[r2SCAN with HSE06 band edges] CaPdP2O7 (space group Imma), Pd on Ca's site, in the growth that favours it most (remark: further charges may be stable): defect formation energy of the 0 charge state for EF at the valence band edge = 0.45 eV, defect formation energy of the -1 charge state for EF at the valence band edge = 1.91 eV
[r2SCAN+rVV10 with HSE06 band edges] black P, substitutional nitrogen, optimal growth conditions for forming the defect: defect formation energy of the 0 charge state for EF at the valence band edge = 1.73 eV, defect formation energy of the -1 charge state for EF at the valence band edge = 2.67 eV, defect formation energy of the -2 charge state for EF at the valence band edge = 3.33 eV
[r2SCAN with HSE06 band edges] RbLiHfS3 (space group Cmcm), vacancy on the hafnium sublattice, optimal growth conditions for forming the defect (remark: further charges may be stable): defect formation energy of the +4 charge state for EF at the valence band edge = 1.38 eV, defect formation energy of the +3 charge state for EF at the valence band edge = 1.12 eV, defect formation energy of the +2 charge state for EF at the valence band edge = 0.90 eV, defect formation energy of the +1 charge state for EF at the valence band edge = 1.90 eV, defect formation energy of the 0 charge state for EF at the valence band edge = 2.27 eV, defect formation energy of the -1 charge state for EF at the valence band edge = 4.22 eV
[r2SCAN with HSE06 band edges] wolframite-type MgWO4, substitutional iron on the magnesium site, optimal growth conditions for forming the defect (remark: further charges may be stable): defect formation energy of the +3 charge state for EF at the valence band edge = -4.52 eV, defect formation energy of the +2 charge state for EF at the valence band edge = -3.79 eV, defect formation energy of the +1 charge state for EF at the valence band edge = -3.04 eV
[r2SCAN+rVV10 with HSE06 band edges] Rb3Sb2Br9 (space group P21/c), vacancy on the antimony sublattice, 4e site (0.32, 0.51, 0.15), in equilibrium with the decomposition products of the host (remark: further charges may be stable): defect formation energy of the -1 charge state for EF at the valence band edge = 3.54 eV, defect formation energy of the -2 charge state for EF at the valence band edge = 4.25 eV, defect formation energy of the -3 charge state for EF at the valence band edge = 5.98 eV
[r2SCAN with HSE06 band edges] beta-Mg2V2O7, substitutional nitrogen on the oxygen site, 2i, frac. coords. 0.29 0.58 0.04, growth conditions minimizing the defect's E_form (remark: further charges may be stable): defect formation energy of the +1 charge state for EF at the valence band edge = 1.84 eV, defect formation energy of the 0 charge state for EF at the valence band edge = 4.25 eV, defect formation energy of the -1 charge state for EF at the valence band edge = 6.13 eV
[r2SCAN with HSE06 band edges] Ba2VN3 (space group Cmce), interstitial N, in the growth that favours it most (remark: further charges may be stable): defect formation energy of the +1 charge state for EF at the valence band edge = 1.41 eV, defect formation energy of the 0 charge state for EF at the valence band edge = 1.88 eV, defect formation energy of the -1 charge state for EF at the valence band edge = 3.61 eV
[r2SCAN with HSE06 band edges] Cu2InAlS4 (space group I-4), In vacancy, in the growth that favours it most (remark: further charges may be stable): defect formation energy of the -3 charge state for EF at the valence band edge = 5.56 eV
[r2SCAN+rVV10 with HSE06 band edges] wurtzite MgTe (space group P63mc), Sb on Te's site, in the growth that favours it most: defect formation energy of the +3 charge state for EF at the valence band edge = 0.30 eV, defect formation energy of the +2 charge state for EF at the valence band edge = 0.49 eV, defect formation energy of the +1 charge state for EF at the valence band edge = 0.74 eV, defect formation energy of the 0 charge state for EF at the valence band edge = 1.32 eV, defect formation energy of the -1 charge state for EF at the valence band edge = 2.49 eV
[r2SCAN with HSE06 band edges] CaIn2S4 (space group Cccm), In on S's site, site 8l at 0.21 0.93 0, in the growth that favours it most (remark: further charges may be stable): defect formation energy of the +3 charge state for EF at the valence band edge = -1.75 eV, defect formation energy of the +2 charge state for EF at the valence band edge = -0.49 eV, defect formation energy of the +1 charge state for EF at the valence band edge = 0.63 eV, defect formation energy of the 0 charge state for EF at the valence band edge = 2.70 eV, defect formation energy of the -1 charge state for EF at the valence band edge = 5.20 eV, defect formation energy of the -2 charge state for EF at the valence band edge = 8.40 eV
[r2SCAN with HSE06 band edges] CdGaPS (space group R3m), vacancy on the gallium sublattice, optimal growth conditions for forming the defect: defect formation energy of the -3 charge state for EF at the valence band edge = 7.41 eV
[r2SCAN+rVV10 with HSE06 band edges] BaGaAlTe4 (space group P4/nbm), substitutional silicon on the aluminum site, optimal growth conditions for forming the defect: defect formation energy of the +1 charge state for EF at the valence band edge = -0.66 eV, defect formation energy of the 0 charge state for EF at the valence band edge = 0.80 eV
[r2SCAN with HSE06 band edges] ordered Hf0.5Ti0.5O2 (space group P-1), interstitial hydrogen, optimal growth conditions for forming the defect (remark: further charges may be stable): defect formation energy of the +1 charge state for EF at the valence band edge = -2.24 eV, defect formation energy of the 0 charge state for EF at the valence band edge = 1.80 eV
[r2SCAN with HSE06 band edges] TlCd(NO2)3 (space group R3), cadmium interstitial, assuming phase equilibrium with the bulk decomposition products (remark: further charges may be stable): defect formation energy of the +1 charge state for EF at the valence band edge = 1.49 eV, defect formation energy of the 0 charge state for EF at the valence band edge = 4.26 eV
[r2SCAN with HSE06 band edges] YBS3O12 (space group C2/c), B vacancy, in the growth that favours it most (remark: further charges may be stable): defect formation energy of the +2 charge state for EF at the valence band edge = 1.82 eV, defect formation energy of the +1 charge state for EF at the valence band edge = 2.74 eV, defect formation energy of the 0 charge state for EF at the valence band edge = 4.55 eV, defect formation energy of the -1 charge state for EF at the valence band edge = 6.17 eV, defect formation energy of the -2 charge state for EF at the valence band edge = 8.42 eV, defect formation energy of the -3 charge state for EF at the valence band edge = 12.59 eV
[r2SCAN+rVV10 with HSE06 band edges] BiGaTe (space group Cm), substitutional iodine on the tellurium site, 2a site (0.25, 0, 0.68), most favorable growth conditions for the defect (remark: further charges may be stable): defect formation energy of the +1 charge state for EF at the valence band edge = 0.08 eV